DFT results

formula, symmetry, method, volume of the unit cell [Å³], number of formula units Z
BaMgVN3, "Cmcm, #63", r2SCAN meta-GGA, 331.0, 4